Calculated properties

| Compound | Symmetry | Case | Theory | Remark | Result |
|---|---|---|---|---|---|
| Na4OCl2 | I4/mmm | - | DFT (PBEsol) | - | static dielectric constant ε_0 14 |
| K2LiBe2F7 | P-421m, no. 113 | - | DFT (r2SCAN) | - | cell volume per atom 14 Å³/atom |
| a-Si–H (76 at.% Si and 24 at.% H, ρ = 2.129 g/cm³) | - | - | r2SCAN+rVV10 | a learned potential made the glass; this method failed its lab check; its conductivities tend to be low | κ at room temperature in the Allen-Feldman model 0.586 W/(m·K); thermal diffusivity coefficient at room temperature 0.341 mm²/s |
| InS | Pnnm, no. 58 | Se incorporated on the S sublattice, at the defect's most favorable μ limit | r2SCAN with HSE06 band edges | - | defect formation energy ΔH_D,q (q = +2, E_F = E_V) 0.09 eV; defect formation energy ΔH_D,q (q = 0, E_F = E_V) 0.15 eV |
| Zn2P2S6 | C2/m, no. 12 | - | r2SCAN+rVV10 | - | elastic stiffness constant C46 -3.4 GPa |
| Fe4OF7 | Cm | - | r2SCAN+U | - | ΔE to next VB (same spin) 0.20 eV; energy separation between the spin-up and spin-down valence-band maxima 0.81 eV |
| LiIrSn4 | I4/mcm, no. 140 | hole transport | HSE06 with spin–orbit coupling | - | thermoelectric power (TEP) at room temperature with doping of 1e+18 per cubic centimetre -21 uV/K; thermoelectric power (TEP) at room temperature with doping of 1e+19 per cubic centimetre -20 uV/K; thermoelectric power (TEP) at room temperature with doping of 1e+20 per cubic centimetre -15 uV/K; thermoelectric power (TEP) at room temperature with doping of 1e+21 per cubic centimetre 23 uV/K |
| Rb2LiPS4 | P-1 | - | r2SCAN+rVV10 | - | Li-site V_zz 0.074 ×10²¹ V/m²; (V_xx − V_yy)/V_zz at the Li site 0.53; Li NQCC (absolute value) 0.072 MHz; highest nuclear quadrupole resonance frequency of lithium 0.037 MHz; P-site V_zz 0.89 ×10²¹ V/m²; (V_xx − V_yy)/V_zz at the P site 0.92 |